Computed values

magnesium hafnium oxide (MgHfO3) (space group R3c, No. 161) by TPSS => unit cell volume (hexagonal axes, Z = 6) 343.6 Å³
1T-HfS2 (space group P-3m1, No. 164) by PET-OMat-S+D3(BJ) (machine-learned potential) => unit cell volume (3 atoms) 64.49 Å³, volume per atom 21.50 Å³
TiPdPtCu (space group I-4m2) by DFT-r2SCAN => unit cell volume (Z = 2) 113.2 Å³, volume per atom 14.15 Å³
intermetallic TaAuAg (space group P4/nmm, No. 129) by PET-MAD-S 1.6 (machine-learned potential) => unit cell volume 105.9 Å³, number of formula units Z 2
intermetallic Cd5Al2 (space group C2/c, No. 15) by DFT-PBEsol => unit cell volume 560.5 Å³, number of atoms in the cell 28, volume per atom 20.02 Å³
Cs2CaICl3 (space group Immm, No. 71) by DFT-PBEsol => unit cell volume 555.9 Å³, number of formula units Z 2
rubidium uranium oxide (Rb2UO4) (space group I4/mmm, No. 139) by DFT-PBEsol => unit cell volume (14 atoms) 260.8 Å³
PtSnO4 (space group P2/m) by DFT-r2SCAN => unit cell volume (Z = 1) 68.94 Å³
vanadium platinum selenide (VPtSe4) (space group P2/m, No. 10) by PBE+D3(BJ) => unit cell volume 120.2 Å³, number of atoms in the cell 6, volume per atom 20.04 Å³
intermetallic MnFe2Ni5 (space group C222, No. 21) by DFT-PBEsol => unit cell volume (16 atoms) 173.7 Å³
intermetallic LiPt3BeZn (space group P3m1, No. 156) by DFT-r2SCAN => unit cell volume 75.78 Å³, number of formula units Z 1, volume per atom 12.63 Å³
Zr4Al5B3 (space group P-6m2) by DFT-PBEsol => unit cell volume 179.1 Å³, number of formula units Z 1
SnBiAsS (space group Pmm2, No. 25) by r2SCAN+rVV10 => unit cell volume 104.4 Å³, number of formula units Z 1, volume per atom 26.09 Å³
BiInSe2Te (space group R3m, No. 160) by PET-OMAD-S+D3(BJ) (machine-learned potential) => unit cell volume (hexagonal axes) 396.7 Å³, number of atoms in the cell 15
Na2AlBC2 (space group P-6m2) by PET-MAD-S 1.6 (machine-learned potential) => unit cell volume 74.11 Å³, number of atoms in the cell 6
Ra2MnIF5 (space group Immm, No. 71) by DFT-HSE06 => unit cell volume 389.3 Å³, number of atoms in the cell 18, volume per atom 21.63 Å³
hcp Rh by GFN1-xTB (tight binding) => unit cell volume (2 atoms) 28.80 Å³
cerium iron nitride (Ce3FeN) (space group Pm-3m, No. 221) by DFT-r2SCAN (remark: not the ground state; doubtful) => unit cell volume (Z = 1) 115.8 Å³
defect chalcopyrite CdAl2S4 by DFT-HSE06 => unit cell volume 320.3 Å³, number of atoms in the cell 14
zinc-blende MgSe (space group F-43m) by DFT-r2SCAN => unit cell volume (8 atoms) 209.5 Å³
RuOs3Te4Se4 (space group C2/m, No. 12) by DFT-PBEsol => unit cell volume 492.8 Å³, number of formula units Z 2, volume per atom 20.53 Å³
zirconium tungsten nitride (ZrWN2) (space group P-6m2, No. 187) by PET-OMAD-S (machine-learned potential) => unit cell volume 50.20 Å³, number of formula units Z 1
nickel zirconium silicide (Ni2ZrSi2) (space group I4/mmm, No. 139) by DFT-PBEsol => unit cell volume 134.2 Å³, number of formula units Z 2, volume per atom 13.42 Å³
silver tantalum sulfide (AgTaS3) (space group Cmcm, No. 63) by DFT-PBEsol => unit cell volume 358.1 Å³, number of atoms in the cell 20
intermetallic VIr3 (space group P63/mmc, No. 194) by DFT-HSE06 => unit cell volume (8 atoms) 108.5 Å³, volume per atom 13.56 Å³
intermetallic SrCuGa2Al (space group I-4m2, No. 119) by DFT-r2SCAN => unit cell volume 197.2 Å³, number of formula units Z 2
Ga2AsSb (space group Pmc21, No. 26) by DFT-r2SCAN => unit cell volume 205.4 Å³, number of atoms in the cell 8, volume per atom 25.68 Å³
Ti2Si (space group I4/mcm) by DFT-r2SCAN => unit cell volume (12 atoms) 185.2 Å³, volume per atom 15.43 Å³
Sc3BCF (space group P-3m1) by DFT-r2SCAN => unit cell volume 171.4 Å³, number of atoms in the cell 12
Tl3Sm3NpS8 (space group R-3m) by r2SCAN+rVV10 => unit cell volume (hexagonal axes, Z = 3) 1278 Å³
ErB3O6 (space group P21, No. 4) by DFT-PBE => unit cell volume (Z = 2) 172.0 Å³
scandium gallium sulfide (Sc6GaS4) (space group Cmcm, No. 63) by DFT-r2SCAN => unit cell volume 829.4 Å³, number of atoms in the cell 44